MoAl (#129) / DFT (r2SCAN) / R at λ = 450 nm 56 % / R at λ = 550 nm 48 % / R at λ = 633 nm 44 % / R at λ = 650 nm 44 %
Sr2Ag15Zn2 (#166) / DFT (r2SCAN) / R at λ = 450 nm 81 % / R at λ = 550 nm 84 % / R at λ = 633 nm 86 % / R at λ = 650 nm 86 %
BaAu4Sn (Cmcm) / DFT (r2SCAN) / R at λ = 450 nm 49 % / R at λ = 550 nm 58 % / R at λ = 633 nm 63 % / R at λ = 650 nm 63 %
Th2TlH4 (I4/mcm) / DFT (r2SCAN) / R at λ = 450 nm 48 % / R at λ = 550 nm 55 % / R at λ = 633 nm 56 % / R at λ = 650 nm 56 %
Ca2MgAu2Al3 (#8) / DFT (r2SCAN) / R at λ = 450 nm 59 % / R at λ = 550 nm 53 % / R at λ = 633 nm 49 % / R at λ = 650 nm 50 %
Y2Ag2Zn15 (R-3m) / DFT (r2SCAN) / R at λ = 450 nm 62 % / R at λ = 550 nm 56 % / R at λ = 633 nm 55 % / R at λ = 650 nm 56 %
TiPd8Al2 (Immm) / DFT (r2SCAN) / R at λ = 450 nm 63 % / R at λ = 550 nm 61 % / R at λ = 633 nm 62 % / R at λ = 650 nm 62 %
Ca2Ni3AlGe4 (P-4m2) / DFT (r2SCAN) / R at λ = 450 nm 37 % / R at λ = 550 nm 43 % / R at λ = 633 nm 49 % / R at λ = 650 nm 50 %
Pt2GaSe3 (#164) / r²SCAN+rVV10 / R at λ = 450 nm 52 % / R at λ = 550 nm 50 % / R at λ = 633 nm 51 % / R at λ = 650 nm 52 %
YPd3Cu8 (#156) / DFT (r2SCAN) / R at λ = 450 nm 53 % / R at λ = 550 nm 60 % / R at λ = 633 nm 64 % / R at λ = 650 nm 64 %
AcThTe6 (#38) / r²SCAN+rVV10 / R at λ = 450 nm 31 % / R at λ = 550 nm 36 % / R at λ = 633 nm 49 % / R at λ = 650 nm 52 %
Ra2CaRuO6 (#225) / DFT (r2SCAN) / R at λ = 450 nm 25 % / R at λ = 550 nm 26 % / R at λ = 633 nm 24 % / R at λ = 650 nm 23 %